DFT results

Calculations on SmMn2O5 in Pbam with r2SCAN+U yield an incompressibility of 174 GPa.

With r²SCAN, we obtain for Ti2Ni2SnSb in I-42d, no. 122 an incompressibility of 138 GPa.

Calculations on Sc3O in P6322 with MACE-MPA-0 (machine-learned potential) yield an incompressibility of 97 GPa.

With r²SCAN, we obtain for Sc2Mn2Ga2C in C2/m an incompressibility of 92 GPa.